Calculated properties

| compound | symmetry | system | method | result | measured |
|---|---|---|---|---|---|
| AlB2N3 | I-4m2, #119 | biaxially strained by -1.6% in the (001) plane | revPBE | average volume per atom 7.3 Å³ per atom | - |
| AgI | F-43m | - | PET-OMAD-S (machine-learned potential) | aggregate compressional wave velocity V_P 2.582 km/s; transverse elastic wave velocity in the polycrystal 0.902 km/s; Θ_D (elastic) 94.48 K | longitudinal speed of sound 2.28 km/s (B3, polycrystal), transverse speed of sound 0.86 km/s (B3, polycrystal), Debye temperature 134 K (zincblende) |